Calculated properties

We ran r²SCAN+U on Co2Pt3O8 in R-3m and found that its volume of the conventional unit cell (hexagonal axes) is 454.7 Å³ and its number of atoms in the cell is 39.
We ran PET-OMAD-S (machine-learned potential) on AlGaIn2N4 in No. 6 and found that its unit cell volume is 104.4 Å³ and its number of formula units Z is 1.
We ran rev-vdW-DF2 on Ca2PoCl2 in No. 166 and found that its volume of the unit cell (hexagonal axes) is 454.3 Å³, its number of atoms in the cell is 15 and its volume per atom is 30.29 Å³.
When B1 table salt is calculated with DFT (r2SCAN), the volume of the conventional unit cell is 176.2 Å³ and the number of formula units Z is 4.
When BiCaSeS in No. 160 is calculated with optB86b-vdW, the unit-cell volume (hexagonal axes) is 312.7 Å³ and the number of formula units Z is 3.
When Sc2BeSiN4 in No. 121 is calculated with PET-OMat-S (machine-learned potential), the unit cell volume is 184.5 Å³ and the number of atoms in the cell is 16.
When ordered RbCd0.5Zn0.5HTe in No. 11 is calculated with r²SCAN+rVV10, the unit cell volume is 494.1 Å³, the number of atoms in the cell is 16 and the volume per atom is 30.88 Å³.
We ran PET-MAD-S 1.6 (machine-learned potential) on t-zirconium oxide and found that its unit cell volume (6 atoms) is 67.85 Å³.
When PtCuAgZn in P4mm is calculated with AM05, the conventional cell volume (Z = 1) is 55.88 Å³ and the volume per atom is 13.97 Å³.
We ran DFT (r2SCAN) on dimagnesium titanate in No. 74 and found that its unit-cell volume (Z = 8) is 597.0 Å³.
We ran DFT (PBE) on PtPdRu2Ni2Si3 in Amm2 and found that its volume of the unit cell (18 atoms) is 236.8 Å³.
When GeSb2SeTe3 in No. 160 is calculated with DFT (LDA), the unit cell volume (hexagonal axes) is 588.1 Å³ and the number of formula units Z is 3.